r²SCAN gives Ca2Ga2Mg3 in C2/m an electrons per atom (filled shells, Ga 4s) of 1.6, a band centre from the Fermi level (filled shells, Ga 4s) of -6.08 eV, an electrons per atom (filled shells, Ga 4p) of 3.4 and a band centre from the Fermi level (filled shells, Ga 4p) of -1.87 eV.
r²SCAN predicts that InPd2Sc4Zn in R-3m has an electrons per atom (filled shells, Sc 3d) of 1.8, a band centre from the Fermi level (filled shells, Sc 3d) of -1.95 eV, an electrons per atom (filled shells, Pd 4d) of 9.3, a band centre from the Fermi level (filled shells, Pd 4d) of -3.47 eV, an electrons per atom (filled shells, Zn 3d) of 9.9 and a band centre from the Fermi level (filled shells, Zn 3d) of -7.41 eV.
r²SCAN predicts that CaInSnSr in F-43m has an electrons per atom (filled shells, In 5s) of 1.7, a band centre from the Fermi level (filled shells, In 5s) of -5.35 eV, an electrons per atom (filled shells, In 5p) of 2.6, a band centre from the Fermi level (filled shells, In 5p) of -1.61 eV, an electrons per atom (filled shells, Sn 5s) of 1.7 and a band centre from the Fermi level (filled shells, Sn 5s) of -7.18 eV.
r²SCAN gives FeMo2W8 in C2/m an electrons per atom (filled shells, W 5d) of 4.9, a band centre from the Fermi level (filled shells, W 5d) of -3.08 eV, an electrons per atom (filled shells, Mo 4d) of 5.2, a band centre from the Fermi level (filled shells, Mo 4d) of -3.04 eV, an electrons per atom (filled shells, Fe 3d) of 6.6 and a band centre from the Fermi level (filled shells, Fe 3d) of -2.93 eV.
r²SCAN predicts that GaMg6Sn2 in Immm has an electrons per atom (filled shells, Sn 5p) of 4.5 and a band centre from the Fermi level (filled shells, Sn 5p) of -2.09 eV.
r²SCAN gives CaPtSn2 in P2_1/m an electrons per atom (filled shells, Pt 5d) of 9.1, a band centre from the Fermi level (filled shells, Pt 5d) of -3.66 eV, an electrons per atom (filled shells, Sn 5s) of 1.5, a band centre from the Fermi level (filled shells, Sn 5s) of -7.67 eV, an electrons per atom (filled shells, Sn 5p) of 3.0 and a band centre from the Fermi level (filled shells, Sn 5p) of -3.07 eV.
r2SCAN+U+rVV10 predicts that Cl8H2MoRb in P-1 has an electrons per atom (filled shells, Rb 4p) of 6.0, a band centre from the valence band top (filled shells, Rb 4p) of -9.21 eV, an electrons per atom (filled shells, Mo 4d) of 4.4, an electrons per atom (filled shells, H 1s) of 0.4, a band centre from the valence band top (filled shells, H 1s) of -5.55 eV and an electrons per atom (filled shells, Cl 3p) of 5.4.
r²SCAN gives Sr2PtZrO6 in Fm-3m an electrons per atom (filled shells, Pt 5d) of 7.5, a band centre from the valence band top (filled shells, Pt 5d) of -4.03 eV, an electrons per atom (filled shells, Zr 4d) of 2.0, a band centre from the valence band top (filled shells, Zr 4d) of -4.18 eV, an electrons per atom (filled shells, O 2p) of 5.1 and a band centre from the valence band top (filled shells, O 2p) of -3.25 eV.
r²SCAN predicts that MoPd2Pt3 in Cmmm has an electrons per atom (filled shells, Mo 4d) of 5.0, a band centre from the Fermi level (filled shells, Mo 4d) of -3.40 eV, an electrons per atom (filled shells, Pd 4d) of 9.2, a band centre from the Fermi level (filled shells, Pd 4d) of -3.20 eV, an electrons per atom (filled shells, Pt 5d) of 8.9 and a band centre from the Fermi level (filled shells, Pt 5d) of -3.71 eV.
r2SCAN+U+rVV10 gives Cl6NaTl3V in R-3m an electrons per atom (filled shells, Tl 6s) of 1.9, a band centre from the valence band top (filled shells, Tl 6s) of -4.55 eV, an electrons per atom (filled shells, Tl 6p) of 0.7, an electrons per atom (filled shells, V 3d) of 3.6, a band centre from the valence band top (filled shells, V 3d) of -0.79 eV and an electrons per atom (filled shells, Cl 3p) of 5.5.
r²SCAN predicts that F5KNaNbO in P4/nmm has an electrons per atom (filled shells, F 2p) of 5.6 and a band centre from the valence band top (filled shells, F 2p) of -2.14 eV.
r²SCAN predicts that Y4B3C4 in P-1 has an electrons per atom (filled shells, Y 4d) of 1.8, an electrons per atom (filled shells, B 2p) of 2.4, an electrons per atom (filled shells, C 2p) of 3.4 and a band centre from the Fermi level (filled shells, C 2p) of -3.14 eV.